Simulation summary

| Formula | Space group | Functional | Result |
|---|---|---|---|
| La<sub>4</sub>AgCu<sub>6</sub>S<sub>10</sub> | #2 | DFT (r2SCAN) | elastic tensor component C<sub>44</sub> 39.5 GPa; elastic tensor component C<sub>55</sub> 29.1 GPa; elastic tensor component C<sub>66</sub> 34.7 GPa; elastic tensor component C<sub>14</sub> 1.5 GPa; elastic tensor component C<sub>15</sub> -3.4 GPa; elastic tensor component C<sub>16</sub> -2.1 GPa |
| NaZn<sub>2</sub>(HPO<sub>4</sub>)(PO<sub>4</sub>) | #2 | DFT (r2SCAN) | position of the strongest infrared absorption band 3147 cm-1; highest infrared intensity among the vibrational modes 2464 km/mol; total infrared intensity 9600 km/mol; highest infrared-active longitudinal optical mode frequency 3192 cm-1 |
| interface of Hg<sub>0.4375</sub>Zn<sub>0.5625</sub>S<sub>0.125</sub>Se<sub>0.875</sub> with MgSSe (31.25% Se) grown on Cd<sub>0.625</sub>Mg<sub>0.375</sub>S(001) | - | HSE06 with spin–orbit coupling | conduction band lineup (MgS<sub>0.6875</sub>Se<sub>0.3125</sub> measured from Hg<sub>0.4375</sub>Zn<sub>0.5625</sub>S<sub>0.125</sub>Se<sub>0.875</sub>) 1.581 eV; valence band lineup (Hg<sub>0.4375</sub>Zn<sub>0.5625</sub>S<sub>0.125</sub>Se<sub>0.875</sub> measured from MgS<sub>0.6875</sub>Se<sub>0.3125</sub>) 1.327 eV; calculated energy gap of Hg<sub>0.4375</sub>Zn<sub>0.5625</sub>S<sub>0.125</sub>Se<sub>0.875</sub> 1.050 eV; calculated energy gap of MgS<sub>0.6875</sub>Se<sub>0.3125</sub> 3.958 eV |
| C<sub>6</sub>H<sub>10</sub>CuLi<sub>2</sub>O<sub>11</sub> | #2 | hybrid DFT (HSE06) | maximum magnitude of the atomic-sphere moment μ(Cu) 0.77 μ_B |